tetragonal ZnPd5Sb (P4/mmm)
functional: PET-OMAD-S (machine-learned potential)
unit cell volume: 112.7 Å³
number of formula units Z: 1
volume per atom: 16.11 Å³

orthorhombic LaI3 (lanthanum iodide) (Cmcm)
functional: r²SCAN
unit cell volume: 663.5 Å³
number of atoms in the cell: 16

tetragonal RuTi3 (P4/mmm)
functional: GGA-PBEsol
unit cell volume (Z = 1): 61.30 Å³
volume per atom: 15.32 Å³

Zn4STe3 (Pmm2)
functional: GGA-PBEsol
unit cell volume: 204.4 Å³
number of formula units Z: 1